Compound	Symmetry	System	Theory	Result
monoclinic GeAs	C2/m	-	r²SCAN+rVV10	average partial charge on germanium by Bader partitioning 0.31 e; average partial charge on arsenic by Bader partitioning -0.31 e
PtBa₂Sb₃	Fmmm	-	r²SCAN+rVV10	abs. cross section per particle volume (small sphere in water, 400–700 nm) 14 μm²/μm³; abs. cross section per particle volume (small sphere in water, 700–1350 nm) 4.9 μm²/μm³
InAuZr	F4̄3m	germanium on the indium site	HSE06 hybrid DFT	(+1/0) defect level above the top of the valence band 0.68 eV; (+1/0) defect level below the bottom of the conduction band 0.00 eV
CaMnP4O12	C2/c	-	r²SCAN+U and HSE06	highest LO frequency of the IR-active modes 1349 cm^-1
TaS₃	C2/m	-	r²SCAN+rVV10	average phonon frequency of the Ta atoms 147 cm^-1; average phonon frequency of the S atoms 288 cm^-1
AuCe₂P₂O	P1̄	-	r2SCAN meta-GGA	total magnetic moment per atom 0.33 μB/atom
Zn₆IrCo(100) slab	Pmm2	top layer CoZn₃, then IrZn₃	r2SCAN meta-GGA	work function 4.63 eV
Al₄RhCaSi₂	P4/mmm	-	r2SCAN meta-GGA	bulk modulus B 98 GPa
AuPSe₂	P1	-	rVV10	average volume per atom 24.6 A^3/atom
M'-TaYO₄	P2/c	oxygen interstitial	r²SCAN with HSE06 band edges	(+2/+1) defect level above the top of the valence band 0.52 eV; (+2/+1) defect level below the bottom of the conduction band 5.16 eV; (+1/0) defect level above the top of the valence band 0.92 eV; (+1/0) defect level below the bottom of the conduction band 4.75 eV; (0/−2) defect level above the top of the valence band 2.65 eV; (0/−2) defect level below the bottom of the conduction band 3.02 eV
ZnNi₈Si₂	Immm	-	r2SCAN meta-GGA	L* 83; redness (a*) 0.00; CIELAB b* (+ yellow, − blue) 8; C* 8
BiTlF6	Fm-3m	-1.2% uniaxial strain along [001]	HSE06 hybrid DFT	computed energy gap 3.39 eV
KSbTe₂	R3̄m	-	r²SCAN+rVV10	average volume per atom 35.0 A^3/atom
Zr4C2SbS	P-6m2	(11-20) surface, 5.1 Å film	HSE06 hybrid DFT	density of states N(E) averaged over approximately E_F ± 0.2 eV 0.331 states/eV per atom
NbNa₃Se₄	Fdd2	-	r²SCAN+rVV10	density ρ 3.75 g/cc; decomposition energy (negative if stable) -45 meV atom⁻¹; cohesive energy E_c 3.78 eV/atom
Sr₂CsAtO₆	R3	-	r²SCAN shifted to the HSE06 gap	refractive index in the long-wavelength limit 1.84; electronic part of the relative permittivity (ε_el) 3.39; refractive index n (λ = 589 nm) 1.90; long-wavelength refractive-index anisotropy 0.012; birefringence at 589 nm 0.012; Abbe's number 16
BaSrCaWO6	Cm	-	r²SCAN+rVV10	average volume per atom 14.2 A^3/atom
V₅Sb₄	I4/m	-	r2SCAN meta-GGA	density of states at the Fermi level with spin-orbit coupling 0.32 per eV per atom
Sn₃Pd₂RhScLa₂	Amm2	-	r2SCAN meta-GGA	modulus of elasticity in shear 36.9 GPa; Young's modulus 98.2 GPa; Poisson's ratio ν 0.33; density ρ 8.19 g/cc; modulus of hydrostatic compression 96.4 GPa; universal anisotropy 0.57
Cu₂LiSbS₄	I4̄2m	-	r2SCAN meta-GGA	Cu–S nearest-neighbor distance 2.30 Å; Sb–S nearest-neighbor distance 2.40 Å; Li–S nearest-neighbor distance 2.44 Å
In₂LaCa₃	Pmc2₁	-	r2SCAN meta-GGA	bulk modulus B 31 GPa
AgGa2Sn2	P4/mbm	-	r2SCAN meta-GGA	PDOS(E_F) of silver 4d orbitals per eV per atom of Ag 0.058; PDOS(E_F) of gallium 4s orbitals per eV per atom of Ga 0.099; PDOS(E_F) of gallium 4p orbitals per eV per atom of Ga 0.32; PDOS(E_F) of tin 5s orbitals per eV per atom of Sn 0.098; PDOS(E_F) of tin 5p orbitals per eV per atom of Sn 0.40
Zr₃Ge	P4₂/n	at 300 K	r2SCAN meta-GGA	50% thermal conductivity accumulation frequency at 100 nm grain size 69 cm^-1; 90% thermal conductivity accumulation frequency at 100 nm grain size 149 cm^-1
TbHg(111) grown on Ca₅P₃O₁₂F(0001)	-	-	r²SCAN+rVV10	minimum interfacial distance 2.26 Å; interface dipole 0.72 eV